FeCoRhGa intermetallic (F4̄3m) | r²SCAN with spin–orbit coupling | orbital moment per Fe atom (M ∥ a) 0.046 μ_B | orbital moment per Co atom (M ∥ a) 0.042 μ_B | orbital moment per Rh atom (M ∥ a) 0.016 μ_B
chromium manganese iron nitride (CrMnFe₂N) (P4/mmm) | r²SCAN with spin–orbit coupling | Cr orbital moment for magnetization along the c axis -0.017 μ_B | N orbital moment for magnetization along the c axis 0.003 μ_B | orbital moment per Cr atom (M ∥ a) -0.014 μ_B
hafnium iron gallium boride (Hf₂Fe₅GaB₂) (Pbam) | r²SCAN with spin–orbit coupling | Hf orbital moment for magnetization along the c axis -0.003 μ_B
perovskite TlCrO₃ | r²SCAN with spin–orbit coupling | Cr orbital moment for magnetization along the b axis -0.025 μ_B | Cr orbital moment for magnetization along the c axis -0.026 μ_B
Ba4MnRuO8 (Cmmm) | r²SCAN with spin–orbit coupling | orbital moment per Mn atom (M ∥ a) -0.014 μ_B | Mn orbital moment for magnetization along the c axis -0.014 μ_B
niobium vanadium oxide (NbVO₄) (P2₁/c) | r²SCAN with spin–orbit coupling | Nb orbital moment for magnetization along the b axis -0.004 μ_B | V orbital moment for magnetization along the b axis -0.028 μ_B
cesium lithium gadolinium iodide (Cs₂LiGdI₆) (Fm3̄m) | r²SCAN with spin–orbit coupling | orbital moment per Gd atom (M ∥ a) 0.024 μ_B
Mg₃CoRh₂Sn₃ intermetallic (P6̄2m) | r²SCAN with spin–orbit coupling | Rh orbital moment for magnetization along the c axis 0.004 μ_B | orbital moment per Co atom (M ∥ a) 0.055 μ_B | orbital moment per Rh atom (M ∥ a) 0.003 μ_B